According to r2SCAN, Li2TeF6 (P31m) has a total spin moment of 0.00 μB/formula unit.

At the LDA level, kagome metal Bi5Ti3Cs shows a magnetic moment of 0.00 μB/formula unit.

According to r2SCAN+U+rVV10, MnBF5 (I-4) has a magnetic moment of 0.00 μB/formula unit.

At the GAM level, FeLiF6 (P312) (remark: another spin order may be lower) shows a net moment per formula unit of 3.00 μB.

According to r2SCAN, HfScGe2 (Amm2) has a total spin moment of 0.00 μB per formula unit.

According to r2SCAN, Al2Ti (C2/m) has a magnetic moment of 0.00 μB per formula unit.

At the PBE+U level, BaAs2V2O8 (R-3) shows a total spin moment of 0.00 μB/formula unit.

According to r2SCAN, CdI2-type VBr2 (P-3m1) has a magnetic moment per formula unit of 0.00 μB.

According to PBEsol+SOC, NiCo4Fe5 (P4/m) (remark: another spin order may be lower) has a magnetic moment of 21.04 μB per formula unit.

At the HISS level, Cu6Rh2Mn (C2/m) (remark: another spin order may be lower) shows a total magnetic moment per formula unit of 5.13 Bohr magnetons.

According to r2SCAN, Zr36O37 (Amm2) has a magnetic moment per formula unit of 0.00 μB.

At the r2SCAN+rVV10 level, BiTa3 (P4/nmm) shows a net moment per formula unit of 0.00 μB.

At the AM05 level, Cs2CdNiF6 (Fm-3m) (remark: not the ground state) shows a net magnetic moment of 2.0 μB per formula unit.

According to r2SCAN, Fe3Li3SbO8 (C2/m) (remark: other calculations of this phase find no net moment) has a total spin moment of 4.46 μB per formula unit.

At the r2SCAN level, FeSc2Si2 (Immm) shows a magnetic moment of 0.00 μB per formula unit.

At the r2SCAN level, Ta6RhGa (Pm-3) shows a total spin moment of 0.00 μB/formula unit.

According to LDA, Fe2As (P4/nmm) (remark: in its own antiferromagnetic order) has a total magnetic moment of 0.00 μB per formula unit.

At the PBEsol level, triple perovskite Ta2CoBa3O9 (remark: other calculations of this phase find no net moment) shows a net magnetic moment of 3.0 μB/formula unit.

According to r2SCAN, Ra2CeOsO6 (P63/mmc) has a total spin moment of 0.00 μB/formula unit.

At the r2SCAN+rVV10 level, CrGeOS (Imm2) shows a total magnetic moment of 0.00 μB/formula unit.

According to r2SCAN, PtFe3 (Immm) has a total spin moment per formula unit of 9.19 μB.

At the r2SCAN+rVV10 level, LaCa4AsTe4 (I4/m) shows a magnetic moment per formula unit of 0.00 μB.

At the r2SCAN+U level, InCoCl3 (Pnma) shows a net moment per formula unit of 0.00 μB.

According to r2SCAN, Au3Mg2Sc (P-3m1) has a net moment per formula unit of 0.00 μB.